Calculated properties

Within LDA+SOC, ScTa2Ga4 in I4/mmm is found to have a volume of 16.4 Å³/atom.
Al4Zn2Zr3 in C2/m was studied in r2SCAN, where its plasma frequency equals 3.65 eV, its rms Fermi velocity equals 5.61 ×10⁵ m/s, its resistivity times mean free path equals 22.0 ×10⁻¹⁶ Ω m², its lowest plasma frequency equals 2.39 eV, its highest plasma frequency equals 5.29 eV and its resistivity times mean free path along best axis equals 11.6 ×10⁻¹⁶ Ω m².
AcLaNi2Sb2 in P-3m1 was studied in r2SCAN, where its resistivity times mean free path along worst axis equals 92.5 ×10⁻¹⁶ Ω m².
Within r2SCAN+U and HSE06, Ba3MnTa2O9 in P-3m1 is found to have a strongest infrared line of 178 cm-1, a strongest infrared line's intensity of 5513 km/mol, a total infrared intensity of 16890 km/mol and a highest polar longitudinal frequency of 816 cm-1.
Within r2SCAN+rVV10, Ba2OSe in I-42d is found to have an energy above hull of 123 meV/atom, a cohesive energy of 4.99 eV/atom and a density of 5.19 g/cm³.
The (11-20) surface of PtCoGe in P3m1 (4.0 Å film) was studied in BEEF-vdW, where its calculated band gap equals 0.00 eV.
MnNiRbS3 in P21/m was studied in r2SCAN, where its plasma frequency equals 1.62 eV, its rms Fermi velocity equals 3.35 ×10⁵ m/s, its resistivity times mean free path equals 70.5 ×10⁻¹⁶ Ω m², its lowest plasma frequency equals 0.05 eV, its highest plasma frequency equals 2.80 eV and its resistivity times mean free path along best axis equals 24.3 ×10⁻¹⁶ Ω m².
Within r2SCAN, Ga2SeSi in I-42d is found to have a powder d of 87.2 pm/V, a largest d with pump and harmonic polarised alike of 119 pm/V and a Miller ratio of 0.086 pm/V.